[GGA-PBEsol] Zr3O (R-3m): bulk modulus = 142 GPa